DFT results

Compound & Symmetry & Theory & Result \\
\hline
SbTeSe$_4$ & No. 10 & rev-vdW-DF2 & unit cell volume (6 atoms) 161.3 Å³; volume per atom 26.88 Å³ \\
tin tungsten oxide SnW$_2$O$_8$ & No. 13 & r2SCAN & unit cell volume (22 atoms) 270.8 Å³ \\